First-principles data

- CaAl2O4 [Cmcm]: r²SCAN total magnetic moment 0.00 μB per formula unit
- trigonal cobalt thiogallate (CoGa2S4) [P-3m1]: r2SCAN+rVV10 (remark: other calculations of this phase find no net moment) total spin moment per formula unit 1.00 μB
- monoclinic Ca4Mg2Co3Rh [C2]: HSE06 (remark: another spin order may be lower) net magnetic moment 5.38 μB/formula unit
- LaOs2B2 [Fddd]: r²SCAN net moment 0.00 μB per formula unit
- monoclinic CaVO2 [C2/m]: r2SCAN+U (remark: the magnetic order is undecided) net magnetic moment 0.00 μB per formula unit
- orthorhombic lithium tetrafluoroberyllate (Li2BeF4) [Ama2]: r2SCAN+rVV10 magnetic moment 0.00 μB/formula unit
- triclinic Li2UMo2O10 [P-1]: r²SCAN net magnetic moment 0.00 μB/formula unit
- EuCuSnGe24Si32P5 [P1]: r²SCAN (remark: the magnetic order is undecided) net magnetic moment 6.97 μB/formula unit
- La2Si3O9 [P-1]: r2SCAN0 net magnetic moment 0.00 μB/formula unit
- Ti5VAlC3 [R3m]: PBEsol net moment 0.16 μB per formula unit
- Cr3AgSe8 [C2/m]: LDA (remark: another spin order may be lower) net magnetic moment 3.36 μB/formula unit
- monoclinic Ni2MnO4 [C2/m]: r2SCAN+U net magnetic moment per formula unit 0.00 μB
- Sr2ZnSbO6 [I4/m]: r²SCAN total magnetic moment 1.0 μB/formula unit
- monoclinic RbLiAlF5 [C2/c]: r2SCAN+rVV10 magnetic moment 0.00 μB/formula unit
- KCu2F5 [Cmmm]: r²SCAN magnetic moment per formula unit 0.00 μB
- rhombohedral Cu2TeCl2 [R3]: r2SCAN+rVV10 net magnetic moment 0.00 μB per formula unit
- orthorhombic Sc2Ge [Cmcm]: r²SCAN (remark: the magnetic order is undecided) total magnetic moment per formula unit 0.00 μB
- tetragonal ScMnPd14 [P4/mmm]: r²SCAN net moment per formula unit 6.38 μB
- Cu2CdSiS4 [Pmn21]: r²SCAN total magnetic moment 0.00 μB/formula unit
- Ir2AsPO8 [Imm2]: WC total spin moment 0.00 μB/formula unit
- orthorhombic RaUO4 [Pbcm]: r2SCAN+U total magnetic moment per formula unit 0.00 μB
- hexagonal ZrMoN2 [P-6m2]: r²SCAN total spin moment per formula unit 0.00 μB
- monoclinic LaTiFe4Si4 [C2/m]: PBEsol magnetic moment 0.39 μB/formula unit
- Cs2CuSb [P42/m]: r²SCAN total spin moment 0.00 μB per formula unit